Simulation summary

r2SCAN run on TaMn2Al5 [I4/mmm] finished: E_form of the lowest-energy stoichiometric antisite pair = 0.51 eV
r2SCAN run on Sc2Mn3Al9 [Cmcm], elements: metals finished: E_form of the lowest-energy stoichiometric antisite pair = 0.96 eV
r2SCAN run on Sm2MgGe2 [P4/mbm], elements: metals finished: E_form of the lowest-energy stoichiometric antisite pair = 2.24 eV
r²SCAN+rVV10 run on Tb19As7Se18 [P1], elements: metals (remark: another defect is cheaper) finished: E_form of the lowest-energy stoichiometric antisite pair = 5.02 eV
r2SCAN run on BiTh3N3 [C2/m], elements: metals (remark: another defect is cheaper) finished: E_form of the lowest-energy stoichiometric antisite pair = 7.89 eV